Simulation summary

At the r2SCAN+rVV10 with HSE06 band edges level, rhombohedral KDyS2(0001) covered by rhombohedral chromium germanium telluride (0001) (remark: 4f levels left out) shows a conduction band offset (CrGeTe3 relative to KDyS2) of -2.70 eV.